Calculated properties

LaPdSbO6 [P312], Sb on Pd's site by r2SCAN with HSE06 band edges (remark: further charges may be stable) → ZPL (h⁺ capture at q = 0) 2.52 eV, reorganization energy for hole capture by the q = 0 defect 1.00 eV, average phonon energy ⟨ħω⟩ for hole trapping at a defect of charge 0 53 meV, Huang–Rhys factor S (lower bound, hole capture, q = 0) 19.1, classical NMP hole-capture barrier (initial charge state 0) 0.57 eV, PL peak position for radiative hole capture by the 0 charge state 1.52 eV
TbKS2 [R-3m], N incorporated on the S sublattice (N_S) by r2SCAN+rVV10 with HSE06 band edges → ZPL of the conduction-band-to-defect transition (initial charge state 0) 2.33 eV, relaxation energy E_rel (electron capture, initial charge 0) 0.70 eV, average phonon energy ⟨ħω⟩ for electron trapping at a defect of charge 0 27 meV, lower bound on the Huang–Rhys factor S for electron capture in charge state 0 26.2, classical activation energy for non-radiative electron capture by a centre of charge 0 0.96 eV, emission peak energy for radiative electron capture in charge state 0 1.63 eV
wurtzite BeO, C incorporated on the O sublattice (C_O) by HSE06 → ZPL (h⁺ capture at q = -2) 5.01 eV, reorganization energy for hole capture by the q = -2 defect 1.29 eV, average phonon energy ⟨ħω⟩ for hole trapping at a defect of charge -2 117 meV, Huang–Rhys factor S (lower bound, hole capture, q = -2) 11.0, classical NMP hole-capture barrier (initial charge state -2) 2.69 eV, PL peak position for radiative hole capture by the -2 charge state 3.72 eV
cinnabar (HgS) [P3221], Ag incorporated on the Hg sublattice (Ag_Hg) by r2SCAN+rVV10 with HSE06 band edges → ZPL of the conduction-band-to-defect transition (initial charge state 0) 1.46 eV, relaxation energy E_rel (electron capture, initial charge 0) 0.30 eV, average phonon energy ⟨ħω⟩ for electron trapping at a defect of charge 0 21 meV, lower bound on the Huang–Rhys factor S for electron capture in charge state 0 14.6, classical activation energy for non-radiative electron capture by a centre of charge 0 1.11 eV, emission peak energy for radiative electron capture in charge state 0 1.16 eV